First-principles data

Calculations on substitutional Mg on the Cu site in monoclinic Cu2ZnSiTeS3 (space group Cm) (optimal growth conditions for forming the defect) with r²SCAN with HSE06 band edges (remark: further charges may be stable) yield a formation energy ΔEf with the Fermi level at the center of the bandgap of 1.23 eV.
Calculations on RhSn deposited on β-Ga2O3(001) with DFT (r2SCAN) yield an interface energy E_int of 1.64 J/m².
Calculations on a K vacancy defect in rhombohedral K4BeP2 (space group R-3m) (growth environment most conducive to this defect, lattice site 6c (0, 0, 0.21)) with r²SCAN+rVV10 with HSE06 band edges (remark: further charges may be stable) yield a defect formation energy at the valence band maximum (q = 0) of 1.42 eV and a defect formation energy at the valence band maximum (q = -1) of 2.19 eV.
With r²SCAN shifted to the HSE06 gap, we obtain for triclinic BaAgF5 (space group P-1) a refractive index for 589 nm light polarised at an angle of 41° to the b-axis of 1.54, a refractive index for 589 nm light polarised at an angle of 49° to the b-axis of 1.88 and an index of refraction at 589 nm for light polarized 22° from the c-axis of 1.93.
With r²SCAN+U, we obtain for triclinic NaCaFe2Si4O12 (space group P1) a heat of formation of -2.79 eV/atom.
With DFT (LDA), we obtain for hexagonal Zr6CuP2 (space group P-62m) a V/N of 17.8 Å³/atom.
Calculations on orthorhombic RbCuZrTeSe2 (space group Cmcm) with r²SCAN+rVV10 yield a net magnetization of 0.00 μB per atom.
With DFT (r2SCAN), we obtain for BaPb2HgF8 (space group Pmmm) a Vzz at the Ba nucleus of -2.98 ×10²¹ V/m², a (Vxx − Vyy)/Vzz at the Ba site of 0.64, a modulus of the barium nuclear quadrupole coupling e²Qq/h of 17.0 MHz, a position of the highest-frequency peak in the barium NQR spectrum of 9.05 MHz and a Vzz at the Pb nucleus of -3.59 ×10²¹ V/m².